Calculations on triclinic nickel(II) metavanadate with Boltzmann equation in r2SCAN+U yield a share of the lattice thermal conductivity that is tunnelling between modes at 300 K by the Boltzmann equation in r2SCAN+U of 9.00 % and a mean width of the phonons, as a share of their frequency, in r2SCAN+U at 300 K of 1.7 %.
With Boltzmann equation in r2SCAN+U, we obtain for double perovskite LiLa2NbO6 a share of the lattice thermal conductivity that is tunnelling between modes at 300 K by the Boltzmann equation in r2SCAN+U of 24.74 %, a ratio of the best direction's lattice thermal conductivity to the worst's at 300 K by the Boltzmann equation in r2SCAN+U of 1.39, a lattice thermal conductivity in its worst direction at 300 K by the Boltzmann equation in r2SCAN+U of 1.63 W/(m K), a mean width of the phonons, as a share of their frequency, at 300 K by the Boltzmann equation in r2SCAN+U of 5.38 % and a mean lattice thermal conductivity in r2SCAN+U at 300 K of 2.00 W/(m K).
Calculations on Ca2Cu3O5 [No. 65] with Boltzmann equation in r2SCAN+U yield a share of the lattice thermal conductivity that is tunnelling between modes at 300 K by the Boltzmann equation in r2SCAN+U of 11.79 % and a mean width of the phonons, as a share of their frequency, at 300 K by the Boltzmann equation in r2SCAN+U of 3.60 %.